Q: What does HSE06 give for N on Se's site next to interstitial H in zinc-blende ZnSe (F-43m) (remark: shallow levels aren't counted)?
A: The q (only stable state) is 0 e.

Q: What does HSE06 give for a carbon atom occupying a silicon lattice site complexed with a phosphorus atom occupying a silicon lattice site in zinc-blende SiGe (ordered alloy) (remark: C_Si–P_Si(+1) can rearrange into a lower defect; shallow levels aren't counted)?
A: The q (only stable state) is 1 e.